DFT results

Within WC, Cu2AlGaS4 [I-4, tetragonal] is found to have a unit cell volume (16 atoms) of 296.4 Å³.
LuPa2Sc2Pt5 [P21/m] was studied in r2SCAN, where its conventional cell volume equals 412.0 Å³, its number of atoms in the cell equals 20 and its volume per atom equals 20.60 Å³.